When SiO2 (silicon(IV) oxide) (space group No. 40) is calculated with r2SCAN, the volume of the conventional unit cell is 363.0 Å³, the number of formula units Z is 8 and the volume per atom is 15.12 Å³.
We ran N12 on Nb2PtCu (space group I4/mmm) and found that its volume of the conventional unit cell is 123.1 Å³ and its number of formula units Z is 2.
We ran PBE on WPbSi2O8 (space group Pmmm) and found that its unit cell volume is 131.1 Å³ and its number of formula units Z is 1.
We ran PBEsol on Mn3ZnN (space group No. 221) and found that its unit-cell volume (Z = 1) is 52.11 Å³ and its volume per atom is 10.42 Å³.
We ran HSEsol on α-germanium(II) telluride (space group No. 160) and found that its volume of the conventional unit cell (hexagonal axes, Z = 3) is 159.1 Å³ and its volume per atom is 26.51 Å³.
When Al4PAs3 (space group Amm2) is calculated with PBEsol, the cell volume V is 356.4 Å³, the number of formula units Z is 2 and the volume per atom is 22.28 Å³.
When PtAu (space group P4/nmm) is calculated with optB88-vdW, the unit cell volume (4 atoms) is 67.57 Å³.
We ran r2SCAN+D3(BJ) on C4H8N10O8 (space group No. 2) and found that its cell volume is 283.8 Å³ and its number of formula units Z is 1.
When VFe2B4 (space group No. 71) is calculated with SevenNet-0 (machine-learned potential), the cell volume is 111.0 Å³ and the number of atoms in the cell is 14.
When Li2Cu3Mn5Te10 (space group P2) is calculated with r2SCAN+rVV10, the unit cell volume (20 atoms) is 565.2 Å³.
When hexagonal diamond elemental tin (space group No. 194) is calculated with PET-OMAD-S (machine-learned potential), the cell volume is 139.1 Å³ and the number of atoms in the cell is 4.
When Li2BeSiO4 (lithium beryllium silicate) (space group No. 82) is calculated with r2SCAN, the cell volume V is 140.2 Å³ and the number of formula units Z is 2.
We ran PET-OMat-S (machine-learned potential) on Ca4Pd3PtZn2 (space group No. 5) and found that its unit cell volume (Z = 2) is 435.1 Å³.
When Rb2VCl3F (space group No. 71) is calculated with CHGNet 0.3.0 (machine-learned potential) (remark: not the ground state), the volume of the conventional unit cell is 380.2 Å³ and the number of atoms in the cell is 14.
When Zn2OCl2 (space group No. 70) is calculated with r2SCAN, the unit cell volume (Z = 8) is 676.4 Å³.
We ran HSE06 on Mg2Cd4Se2S3Te (space group No. 8) and found that its cell volume V is 655.2 Å³, its number of formula units Z is 2 and its volume per atom is 27.30 Å³.
When La2AgAuGa4 (space group No. 38) is calculated with PBEsol, the volume of the unit cell (16 atoms) is 326.9 Å³.
When Cu2Si (space group No. 166) is calculated with optB88-vdW, the cell volume (hexagonal axes) is 241.9 Å³, the number of formula units Z is 6 and the volume per atom is 13.44 Å³.
When CsGaF4 (space group No. 123) is calculated with r2SCAN+D4, the conventional cell volume (Z = 1) is 96.39 Å³ and the volume per atom is 16.06 Å³.
When ZrNbI6 (space group No. 162) is calculated with r2SCAN+D3(BJ) (remark: doubtful: the cells may be in different spin or electronic states, so their differences needn't come from the stated change), the unit cell volume is 291.6 Å³ and the number of atoms in the cell is 8.
When K3InP2 (space group No. 72) is calculated with r2SCAN, the unit-cell volume (24 atoms) is 757.0 Å³.
We ran rev-vdW-DF2 on TeO3 (tellurium(VI) oxide) (space group No. 114) and found that its cell volume (32 atoms) is 397.0 Å³ and its volume per atom is 12.41 Å³.
When Na4WSe4S (space group No. 62) is calculated with r2SCAN+rVV10, the unit cell volume (Z = 4) is 1009 Å³ and the volume per atom is 25.23 Å³.
We ran r2SCANh on NaCaP (space group P-62m) and found that its unit cell volume is 203.6 Å³, its number of formula units Z is 3 and its volume per atom is 22.62 Å³.
We ran PBEsol on Al3BP4 (space group No. 115) and found that its volume of the conventional unit cell is 144.4 Å³ and its number of atoms in the cell is 8.
When Mn5Se2S3 (space group No. 160) is calculated with r2SCAN+rVV10, the cell volume (hexagonal axes) is 670.2 Å³ and the number of atoms in the cell is 30.
When RePd5Si (space group No. 123) is calculated with PET-OMat-S (machine-learned potential), the unit cell volume (7 atoms) is 106.7 Å³.
We ran r2SCAN on TiCr2Ir3 (space group No. 12) and found that its cell volume V is 168.7 Å³ and its number of atoms in the cell is 12.
We ran HSE06 on La3P2S (space group No. 71) and found that its volume of the unit cell (12 atoms) is 321.2 Å³ and its volume per atom is 26.77 Å³.
We ran PBE+U on Gd2FeRh5B2 (space group P4/mbm) and found that its unit cell volume (20 atoms) is 291.6 Å³.
We ran PBE on Pb3O2Te (space group P21/m) and found that its unit cell volume (12 atoms) is 321.5 Å³ and its volume per atom is 26.79 Å³.
When GaVS4 (space group No. 65) is calculated with LDA, the unit cell volume (Z = 2) is 217.0 Å³.